Computed values

Crystal & Symmetry & Theory & Result \\
\hline
hexagonal TaPt₉Sn₂ & P6₃/mmc & DFT (r2SCAN) & cell volume 386.2 Å³; number of formula units Z 2 \\
orthorhombic WRuIrCo & Pmmm & r²SCAN+rVV10 & cell volume (4 atoms) 52.99 Å³ \\
cubic W₃Ir & Pm-3n & PET-OMAD-S (machine-learned potential) & cell volume (8 atoms) 122.8 Å³ \\
cubic Pt₇In & Fm-3m & DFT (r2SCAN) & cell volume 503.0 Å³; number of formula units Z 4 \\
CsTlCu2Br3Cl & P1 & DFT (PBEsol) & cell volume 261.6 Å³; number of formula units Z 1 \\
AgCu9 & Cmmm & EAM (force field) & cell volume 248.1 Å³; number of formula units Z 2 \\
Bi2As3P3S12 & Pm & r²SCAN+D3(BJ) & cell volume 446.3 Å³; number of formula units Z 1 \\
orthorhombic CsNaLi₄AsP & Pmm2 & hybrid DFT (HSE06) & cell volume 185.6 Å³; number of atoms in the cell 8 \\
tetragonal CoAgAl₂ & P4/mmm & DFT (PBEsol) & cell volume (4 atoms) 54.47 Å³ \\
rhombohedral BaAg₆In₁₂ & R-3m & DFT (r2SCAN) & cell volume (hexagonal axes) 1404 Å³; number of formula units Z 3 \\
trigonal AlB₅N₆ & P31m & GFN1-xTB (tight binding) & cell volume (12 atoms) 80.86 Å³ \\
tetragonal CrVAl & I4mm & DFT (PBEsol) & cell volume (Z = 2) 78.52 Å³ \\